First-principles data

DFT (r2SCAN) predicts that VZnAl2 (space group I-4m2) has a site-projected magnetic moment of V of 1.04 Bohr magnetons.

DFT (r2SCAN) gives TlCd3O4 (space group Pmn2_1) a visible light transmittance of a 10 nm film of 85 %, a spectral width of the hyperbolic regime of 0.26 eV and an interband ε_2 averaged over 800–2500 nm of 0.92.

r2SCAN+rVV10 predicts that Cs2RbH3 (space group I4/mmm) has an n-type DOS effective mass of 1.3 mₑ, an effective conduction band density of states (300 K) of 3.9e+19 cm⁻³, an E_CB2 − E_CB1 of 0.29 eV, an effective mass of holes of 0.89 mₑ, a hole DOS effective mass of 2.1 mₑ and an effective density of states for holes at T = 300 K of 7.7e+19 cm⁻³.

hybrid DFT (HSE06) predicts that ordered Ba0.25Sr1.75TiTcO6 (space group P4/mmm) has a theoretical minimum direct band gap of 2.69 eV.

r2SCAN+rVV10 gives Rb2CaSn2S4 (space group C2/m) an occupied S 3p band center relative to the valence band maximum of -2.93 eV.

DFT (PBEsol) predicts that Fe2Co2Al (space group R-3m) has a theoretical band gap of 0.00 eV.

r2SCAN+rVV10 predicts that (NH4)4P2O7 (space group C2/c) has an effective mass of electrons of 0.53 mₑ.

r2SCAN+rVV10 predicts that Fr3CuCl5 (space group I4/mcm) has an energy above the convex hull of 24 meV per atom, a ρ of 4.92 g cm⁻³ and a ΔE_f with SOC of -1.794 eV/atom.

hybrid DFT (HSE06) predicts that the Ag self-interstitial in tetragonal AgInS2 has a trap level E_t − E_v (0/+) of 1.51 eV and a trap depth E_c − E_t (0/+) of 0.02 eV.

r2SCAN+SOC predicts that electrons in LaGeS3 (space group P2_1/c) has a thermopower at 900 K for a doping level of 1e+18 cm⁻³ of -751 μV/K, a thermopower at 900 K for a doping level of 1e+19 cm⁻³ of -552 μV/K, a thermopower at 900 K for a doping level of 1e+20 cm⁻³ of -355 μV/K and a thermopower at 900 K for a doping level of 1e+21 cm⁻³ of -165 μV/K.

r2SCAN+U gives Co3O2F4 (space group P2_1/c) an energy above the convex hull of 76 meV per atom and a ρ of 4.86 g cm⁻³.

r2SCAN+rVV10 gives cubic ZnS (110) covered by hexagonal NbN (10-11) (remark: this method failed a lab check: work of separation) a work of separation of 2.24 J m-2.

r2SCAN+SOC gives InBr3 (space group C2/m) a valence-band spin splitting of 0.00 meV, a VB spin-splitting coefficient α of 0.00 eV Å, a CB spin splitting of 0.00 meV and a CB spin-splitting coefficient α of 0.00 eV Å.

PET-MAD-S 1.6 (machine-learned potential) predicts that ordered In0.25Al0.75P0.25Sb0.75 (space group R3m) (on the lattice of GaAl3PSb3) (remark: without LO-TO splitting) has a highest Γ-point phonon frequency of 433 cm^-1.

BEEF-vdW predicts that Na2CdGe2S6 (space group Cc) has a ΔE_f of -0.71 eV/atom.

HLE16 gives Sn2ZnO3 (space group Pmn2_1) a hole effective mass m_h* harmonically averaged over directions of 0.738 mₑ.